We ran r2SCAN+U on the sodium iron oxide Na$_{7}$Fe$_{6}$O$_{13}$ (R$\bar{3}$, #148) and found that its formation energy is -1.65 eV per atom. When Li2H4S3 (C2) is calculated with r²SCAN, the formation energy is -0.60 eV per atom.